Computed values

[r2SCAN] Heusler Co2FeSi: cell volume (Z = 4) = 175.6 Å³
[vdW-DF2] SrNi3B (space group Imma): cell volume (Z = 4) = 321.5 Å³
[MACE-MPA-0 (machine-learned potential)] NaHSe (space group R3m): cell volume (hexagonal axes) = 181.6 Å³, number of atoms in the cell = 9, volume per atom = 20.18 Å³
[rigid-ion Morse (force field)] SrCaZr2O6 (space group I-42m): cell volume = 273.9 Å³, number of atoms in the cell = 20
[PET-MAD-S 1.6+D3(BJ) (machine-learned potential)] BaCaTe2 (space group P63/mmc): cell volume = 295.2 Å³, number of formula units Z = 2, volume per atom = 36.90 Å³
[r2SCAN+rVV10] Pb2Sn4S3Se3 (space group P-3m1): cell volume = 313.1 Å³, number of atoms in the cell = 12
[r2SCAN+U] NiNp3O10 (space group P-1): cell volume = 198.1 Å³, number of formula units Z = 1
[r2SCAN] Li5Sb (space group P6/mmm): cell volume (6 atoms) = 105.7 Å³
[r2SCAN] Sr2N3H (space group I41md): cell volume = 706.1 Å³, number of atoms in the cell = 48, volume per atom = 14.71 Å³
[r2SCANh] CaC2-type BaO2: cell volume (Z = 2) = 99.00 Å³, volume per atom = 16.50 Å³
[PBEsol] GaIn2BP4 (space group Amm2): cell volume = 321.8 Å³, number of atoms in the cell = 16, volume per atom = 20.11 Å³
[r2SCAN+rVV10] GdNi4P2 (space group P42/mnm): cell volume (Z = 2) = 178.4 Å³, volume per atom = 12.74 Å³
[r2SCAN] SnTa2O6 (space group P21/m): cell volume = 271.4 Å³, number of formula units Z = 2, volume per atom = 15.08 Å³
[PBEsol] BaCu2In (space group Pmma): cell volume (8 atoms) = 180.4 Å³, volume per atom = 22.55 Å³
[LDA] Bi2Ti2O7 (space group Fd-3m): cell volume = 1067 Å³, number of atoms in the cell = 88
[GFN1-xTB (tight binding)] Pb5STe4 (space group I4/mmm): cell volume = 575.3 Å³, number of formula units Z = 2
[HSE06] CuMo8 (space group I4/mmm): cell volume = 272.0 Å³, number of atoms in the cell = 18
[PBEsol] Ra3SrBi2 (space group Immm): cell volume (12 atoms) = 542.2 Å³, volume per atom = 45.18 Å³
[PBE] Pt5CdAs (space group P4/mmm): cell volume = 117.6 Å³, number of formula units Z = 1
[r2SCAN] SrRuSn3 (space group I4mm): cell volume (10 atoms) = 259.2 Å³
[AM05] hexagonal close-packed Al: cell volume = 32.43 Å³, number of atoms in the cell = 2
[r2SCAN] ScFePtGa7 (space group I4mm): cell volume = 335.2 Å³, number of formula units Z = 2, volume per atom = 16.76 Å³
[r2SCAN] La4MnGa12 (space group Im-3m): cell volume = 713.7 Å³, number of atoms in the cell = 34
[r2SCAN] MgInBi (space group Pnma): cell volume = 342.4 Å³, number of atoms in the cell = 12